Task: estimate the r²SCAN result for neutral Al_As (site 2 of 4) in In5AlAs4Sb2 [P1, No. 1] (cell size N_atoms = 24).
Answer: mean outward shift of the defect site's first shell of neighbours 0.014 Å and largest shift of a host atom 0.103 Å